Computed values

## Cs2O6OsSr [No. 225]
DFT-HSE06 results
cell volume (Z = 4): 674.1 Å³

## TaNiSi [Pnma]
HISS results
volume of the unit cell (12 atoms): 156.8 Å³

## C6I6 [P21/c]
MACE-MPA-0+D3(BJ) (machine-learned potential) results
unit cell volume (24 atoms): 596.6 Å³

## Bi3Pd12Si [No. 123]
DFT-r2SCAN results
unit cell volume: 264.3 Å³
number of formula units Z: 1

## C2SiSn [No. 156]
PET-OMat-S (machine-learned potential) results
unit cell volume: 171.0 Å³
number of formula units Z: 3

## Al2NiRh [No. 123]
DFT-PBEsol results
unit-cell volume: 49.90 Å³
number of atoms in the cell: 4
volume per atom: 12.48 Å³

## L12 NbRu3
DFT-r2SCAN results
unit-cell volume: 58.03 Å³
number of formula units Z: 1

## Al20LaTi2 [No. 227]
DFT-HSE06 results
cell volume: 3168 Å³
number of formula units Z: 8
volume per atom: 17.22 Å³

## Al3O6Sc [No. 164]
rigid-ion Morse (force field) results
conventional cell volume (10 atoms): 95.37 Å³

## Hf3Se4Te2 [No. 156]
rVV10 results
volume of the conventional unit cell: 248.4 Å³
number of atoms in the cell: 9

## Si3Y2 [No. 12]
DFT-PBEsol results
cell volume: 192.0 Å³
number of atoms in the cell: 10

## ilmenite-type LiNbO3 [R-3]
DFT-PBE results
cell volume (hexagonal axes): 343.3 Å³
number of atoms in the cell: 30

## Cu4PdU [No. 216]
DFT-HSE06 results
volume of the unit cell (24 atoms): 341.0 Å³

## CaH6Y3 [No. 166]
DFT-r2SCAN results
unit cell volume (hexagonal axes): 430.5 Å³
number of formula units Z: 3

## calcium hexafluorotitanate (CaTiF6) [No. 225]
DFT-HSE06 results
cell volume V (Z = 4): 562.6 Å³

## AlMo2N5 [P-3]
DFT-r2SCAN results
cell volume V (80 atoms): 1130 Å³

## Co3Cr [No. 139]
DFT-r2SCAN results
unit cell volume: 178.2 Å³
number of atoms in the cell: 16

## AlAs6Ga4In [No. 156]
GFN1-xTB (tight binding) results
cell volume V: 284.5 Å³
number of atoms in the cell: 12

## NbMnNi6 [P4/mmm]
DFT-r2SCAN results
conventional cell volume: 93.12 Å³
number of formula units Z: 1
volume per atom: 11.64 Å³

## Al2SiTe [I-42d]
r2SCAN+rVV10 results
volume of the conventional unit cell: 419.5 Å³
number of atoms in the cell: 16
volume per atom: 26.22 Å³

## Ga2SnTe4 [No. 12]
DFT-PBEsol results
unit cell volume (14 atoms): 404.3 Å³

## In4AlSb4As [Imm2]
DFT-r2SCAN results
cell volume: 649.9 Å³
number of formula units Z: 2
volume per atom: 32.49 Å³

## NaNbMo2S6 [P-3]
r2SCAN+rVV10 results
unit cell volume: 367.6 Å³
number of atoms in the cell: 20

## NiAs-type IrSn
DFT-PBE results
volume of the unit cell (4 atoms): 79.68 Å³
volume per atom: 19.92 Å³